r2SCAN with HSE06 band edges predicts that a rubidium-on-samarium antisite in orthorhombic Mo$_2$SmRbO$_8$ in Pbcn, No. 60 (in the growth that favours it most) (remark: further charges may be stable) has a formation energy with the Fermi level at midgap of 2.66 eV.
r2SCAN with HSE06 band edges predicts that lanthanum substituting for barium in monoclinic TiMg$_3$BaN$_4$ in Cm, No. 8 (in the growth that favours it most) (remark: further charges may be stable) has a formation energy with the Fermi level at midgap of -0.22 eV.